Calculated properties

monoclinic HfO2, vacancy-tungsten pair (Vac(Hf)–W(Hf)) by HSE06 hybrid DFT (remark: W_Hf–v_Hf can rearrange into a lower defect; v_Hf(-4) may not be converged) => pair binding energy ((W(Hf)–Vac(Hf))^2- from W(Hf)^2+ + Vac(Hf)^4-, isolated defects minus complex) 2.52 eV, pair binding energy ((W(Hf)–Vac(Hf))^3- from W(Hf)^1+ + Vac(Hf)^4-, isolated defects minus complex) 1.37 eV
ordered Hf0.5Zr0.5O2 [Pc, #7], magnesium-aluminum pair (Mg(Hf)–Al(Hf)), ordered alloy phase by r2SCAN meta-GGA => pair binding energy ((Al(Hf)–Mg(Hf))^3- from Al(Hf)^1- + Mg(Hf)^2-, isolated defects minus complex) -0.07 eV
4H-SiC, defect pair of vanadium on the silicon site and scandium on the silicon site by HSE06 hybrid DFT => pair binding energy ((Sc(Si)–V(Si))^1+ from Sc(Si)^0 + V(Si)^1+, isolated defects minus complex) 0.42 eV, pair binding energy ((Sc(Si)–V(Si))^0 from Sc(Si)^1- + V(Si)^1+, isolated defects minus complex) 0.84 eV, pair binding energy ((Sc(Si)–V(Si))^1- from Sc(Si)^1- + V(Si)^0, isolated defects minus complex) 0.29 eV, pair binding energy ((Sc(Si)–V(Si))^2- from Sc(Si)^1- + V(Si)^1-, isolated defects minus complex) -0.46 eV
wurtzite GaN, beryllium-indium pair (Be(i)–In(Ga)) by r2SCAN meta-GGA => pair binding energy ((In(Ga)–Be(i))^2+ from In(Ga)^0 + Be(i)^2+, isolated defects minus complex) 0.30 eV
diamond cubic Si [Fd-3m, #227], fluorine-indium pair (F(i)–In(Si)) by HSE06 hybrid DFT => pair binding energy ((In(Si)–F(i))^0 from In(Si)^1- + F(i)^1+, isolated defects minus complex) 0.78 eV